Calculated properties

r2SCAN meta-GGA gives Hf4InSn (Cmmm) a unit cell volume (12 atoms) of 259.6 Å³ and a volume per atom of 21.63 Å³.
GFN1-xTB (tight binding) gives Ga4PAs3 (P-4m2) a volume of the conventional unit cell of 189.2 Å³ and a number of atoms in the cell of 8.
r2SCAN+rVV10 predicts that Sn2HfO4 (P42/mbc) has a unit cell volume (Z = 4) of 473.5 Å³.
MACE-MPA-0+D3(BJ) (machine-learned potential) gives wurtzite zinc monoselenide a unit cell volume (Z = 2) of 91.68 Å³ and a volume per atom of 22.92 Å³.
r2SCAN+rVV10 gives chalcopyrite copper aluminium ditelluride a cell volume of 433.1 Å³ and a number of formula units Z of 4.
r2SCAN+rVV10 predicts that Cs6Ta5ReOCl4F30 (P1) has a volume of the conventional unit cell (47 atoms) of 909.0 Å³.
r2SCAN meta-GGA predicts that Sr3ZnO (Pm-3m) has a unit cell volume (5 atoms) of 137.3 Å³ and a volume per atom of 27.45 Å³.
r2SCAN meta-GGA gives MgZnO2 (P63mc) a volume of the conventional unit cell (8 atoms) of 94.66 Å³ and a volume per atom of 11.83 Å³.